Simulation summary

| Crystal | Space group | Method | Remark | Computed energy gap for one spin direction [eV] |
|---|---|---|---|---|
| lithium strontium iron nitride Li₃SrFeN₃ | R3̄, #148 | HSE06 | - | 3.08 |
| potassium zinc fluoride K₃Zn₂F₈ | R3̄m, #166 | HSE06 | - | 7.86 |
| lithium cobalt chromium oxide Li₂CoCr₂O₆ | C2/m, #12 | HSE06 | - | 4.60 |
| sodium protactinium plutonium telluride Na₂PaPuTe₄ | P2/m, #10 | HSE06 | - | 2.19 |
| copper manganese selenide Cu₃MnSe₄ | P4̄3m, #215 | HSE06 | - | 3.04 |
| zinc platinum oxide ZnPt₂O₆ | P3̄1m, #162 | HSE06 | - | 3.39 |
| iron gallium ruthenium oxide FeGaRuO₆ | P3̄1c, #163 | HSE06 | - | 1.64 |
| rubidium sodium zinc arsenide Rb₂NaZnAs₂ | Ibam, #72 | HSE06 | - | 1.83 |
| Sr₂NiCmO₆ | Fm3̄m, #225 | HSE06 | - | 5.19 |
| CsCdMn2Br8 | P-3 | HSE06 | - | 4.68 |
| manganese titanium sulfide Mn₃TiS₆ | R3, #146 | HSE06 | - | 2.14 |
| cubic lanthanum manganite | - | HSE06 | - | 4.64 |
| promethium rhodium bromide Pm₇RhBr₁₂ | R3̄, #148 | HSE06 | 4f levels left out | 0.58 |
| AmAt₃ | R3̄, #148 | HSE06 | - | 4.24 |
| potassium platinum fluoride K₆PtF₁₂ | R3̄, #148 | HSE06 | - | 5.16 |
| strontium aluminum titanium oxide Sr₃AlTi₂O₉ | P3̄m1, #164 | HSE06 | - | 4.37 |
| potassium cadmium fluoride K₅Cd₃F₁₂ | P6̄2m, #189 | HSE06 | - | 6.80 |
| Co-Ni-Cu compound CoNi₂Cu | R3m, #160 | HSE06 | - | 0.56 |
| manganese vanadium oxide Mn₆VO₁₂ | R3̄, #148 | HSE06 | - | 3.68 |
| francium manganese fluoride FrMn₂F₆ | Fd3̄m, #227 | HSE06 | - | 8.86 |
| YPu2F8 | C2/m | HSE06 | - | 8.98 |